Simulation summary

Task: estimate the r²SCAN result for the (10-11) facet of ErPd3Zn2 in P63/mmc, no. 194.
Answer: surface formation energy 1.4 J m-2

Q: What does r2SCAN+rVV10 give for the (010) facet of Ca2MnBiO6 in C2/m, no. 12 (film thickness 8.3 Å) (remark: not the ground state)?
A: The surface formation energy is 1.3 J m-2.

Task: estimate the r²SCAN result for the (31-1) facet of HgCdO2 in C2/m, no. 12 (terminated by O over HgCd).
Answer: surface formation energy 0.6 J m-2

Q: What does r²SCAN give for the (11-1) facet of PbGeO4 in P2/c, no. 13?
A: The surface formation energy is 1.0 J m-2.

Q: What does r2SCAN+rVV10 give for the (01-15) surface of InAsTe3 in R3m?
A: The surface formation energy is 0.3 J m-2.

Task: estimate the r²SCAN result for the (110) facet of RuFeIr4 in Pmmm, no. 47 (film thickness 8.7 Å) (remark: doubtful: it includes the strain energy of another functional's geometry).
Answer: surface formation energy 2.4 J m-2

Q: What does r²SCAN give for the (30-34) facet of Zr6BeB11 in P-62m, no. 189?
A: The surface formation energy is 3.1 J m-2.

Task: estimate the r²SCAN result for the (10-11) facet of NdCu2BS4 in P3121, no. 152.
Answer: surface formation energy 0.6 J m-2